Simulation summary

orthorhombic Ag2 Cs1 S3 Se1 V1 (Ama2) by DD-r2SCANH with spin-orbit coupling -> excess of the least direct gap over the band gap by DD-r2SCANH 0.20 eV
orthorhombic Al<sub>2</sub>Se<sub>3</sub> (aluminum selenide) (Pnma) by r2SCAN shifted to the HSE06 gap -> refractive index at long wavelengths 2.43, electronic permittivity 5.88, refractive index at 589 nm 2.55, birefringence at long wavelengths 0.017, birefringence at 589 nm 0.017, Abbe number 15